Within PBE0, N on O's site next to a vacancy of O in beta-Ga2O3 (C2/m) is found to have a (+2/+3) CTL above the VBM of 1.41 eV, a (+1/+2) CTL above the VBM of 1.82 eV and a (−1/+1) CTL above the VBM of 3.58 eV. The point defect H_{i} in non-crystalline Al0.5N0.5 (mean over sites) was studied in r2SCAN meta-GGA (remark: the same calculation in HSE06 failed its lab check in oxides; a learned potential made the glass), where its (0/+1) CTL above the VBM equals 2.26 eV, its acceptor ionization energy (−1/0) equals 1.77 eV and its (−1/+1) CTL above the VBM equals 2.02 eV. The (Cu_{i} + Mg_{Si}) complex in alpha-quartz silicon(IV) oxide was studied in r2SCAN meta-GGA (remark: Mg_Si–Cu_i(0) can rearrange into a lower defect; Mg_Si–Cu_i can rearrange into a lower defect), where its acceptor ionization energy (−1/0) equals 3.11 eV. Within r²SCAN with HSE06 band edges, the point defect Tb_{Ca} in Bi2CaHfO6 (R3) (remark: 4f levels left out) is found to have a (−1/+1) CTL above the VBM of 3.23 eV and a (−1/+1) CTL below the CBM of 1.05 eV. Within PBE0, the (Sr_{La} + F_{O}) complex in hexagonal lanthanum sesquioxide is found to have a (0/+1) CTL above the VBM of 0.75 eV. Within HSE06 hybrid DFT, the point defect Te_{Bi} in cubic antiperovskite BiCa3N is found to have a (0/+1) CTL above the VBM of 1.05 eV and a donor ionization energy (0/+1) of 0.00 eV. The point defect In_{Zn} in P2S8Zn3 (P-4n2) (site 4h at 0 0.5 0.02) was studied in r²SCAN with HSE06 band edges (remark: further charges may be stable), where its (−1/+1) CTL above the VBM equals 2.47 eV and its (−1/+1) CTL below the CBM equals 0.99 eV. Within r²SCAN with HSE06 band edges, the point defect Li_{i} in antifluorite magnesium methanide is found to have a (0/+1) CTL above the VBM of 1.38 eV and a donor ionization energy (0/+1) of 0.02 eV.